1. vanadium tantalum germanide VTaGe4 in No. 12: optB88-vdW density of states within about 0.2 eV of the Fermi energy 0.404 states/eV per atom
2. MnAuAl2 in P4/mmm: r2SCAN 400–700 nm absorption cross section per volume of a sphere in water in the small-particle limit 14 μm²/μm³, 700–1350 nm absorption cross section per volume of a sphere in water in the small-particle limit 4.2 μm²/μm³
3. strontium magnesium arsenide SrMg2As2 in No. 164, conduction-band electrons: HSE06 + SOC Seebeck coefficient at 300 K and a carrier concentration of 1e+18 cm⁻³ -529 μV/K, Seebeck coefficient at 300 K and a carrier concentration of 1e+19 cm⁻³ -332 μV/K, Seebeck coefficient at 300 K and a carrier concentration of 1e+20 cm⁻³ -150 μV/K, Seebeck coefficient at 300 K and a carrier concentration of 1e+21 cm⁻³ -36 μV/K
4. copper nickel sulfide CuNi6S8 in No. 148: r2SCAN + SOC orbital moment μL of Ni for spins parallel to the c axis 0.016 μ_B
5. RuPt intermetallic in No. 166: HSE06 lowest Γ-point phonon frequency excluding acoustic modes (imaginary reported as negative) 60.21 cm^-1
6. Mn3Se6Si2 in No. 163: r2SCAN average Mn Bader charge 1.19 e, average Si Bader charge 1.66 e, average Se Bader charge -1.15 e
7. yttrium bismuth telluride YBiTe3 in No. 160: r2SCAN and r2SCAN+rVV10 (remark: signs depend on the cell's orientation) electronic part of the linear electro-optic coefficient r33 7.90 pm/V, electronic part of the linear electro-optic coefficient r22 -3.92 pm/V, electronic part of the linear electro-optic coefficient r51 -2.68 pm/V, electronic part of the linear electro-optic coefficient r13 -2.00 pm/V
8. BaCdHN in No. 186: HSE06+BSE median energy of optical excitations 4.275 eV